We ran r²SCAN on the (111) surface plane of PbGeO4 in Pbcn, #60 and found that its valence band maximum below the vacuum level is 7.55 eV. When Sb2O2(SO4) in P21212 is calculated with r²SCAN+rVV10, the Sb-projected ⟨ωph⟩ is 151 cm^-1, the S-projected ⟨ωph⟩ is 674 cm^-1 and the O-projected ⟨ωph⟩ is 475 cm^-1. When TaMnRh6 intermetallic in P4/mmm, #123 is calculated with r²SCAN, the net magnetization is 0.00 μ_B/atom. We ran r²SCAN+rVV10 on BiKrF7 in P2_1/c, #14 and found that its average Bader volume per Bi atom is 11.9 Å3, its average Bader volume per Kr atom is 22.8 Å3 and its average Bader volume per F atom is 15.9 Å3. When La2PdCu intermetallic in Amm2, #38 is calculated with GGA-PBEsol, the ρ(300 K) is 65.6 μΩ·cm. We ran r²SCAN on Mg8Ni intermetallic in I4/mmm, #139 and found that its second-order elastic constant C11 is 48.9 GPa, its second-order elastic constant C12 is 36.1 GPa, its second-order elastic constant C13 is 44.6 GPa, its second-order elastic constant C33 is 54.4 GPa, its second-order elastic constant C44 is 52.2 GPa and its second-order elastic constant C66 is 45.2 GPa. When lithium neptunium fluoride (LiNpF4) in C2/c, #15 is calculated with r²SCAN+U, the E_above_hull is 55 meV/atom and the density is 6.58 g/cm^3. We ran r²SCAN on yttrium platinum antimonide (Y3Pt12Sb) in P4/mmm, #123 and found that its Fermi-level density of states g(EF) in the presence of SOC is 0.54 per eV per atom.